Computed values

Crystal	Space group	Theory	Titanium 3d density of states at the Fermi energy per eV per titanium atom	Indium 5s density of states at the Fermi energy per eV per indium atom	Indium 5p density of states at the Fermi energy per eV per indium atom	Gallium 4s density of states at the Fermi energy per eV per gallium atom	Gallium 4p density of states at the Fermi energy per eV per gallium atom
Ga₂InTi₉	P4/mmm	r²SCAN	0.95	0.011	0.17	0.011	0.17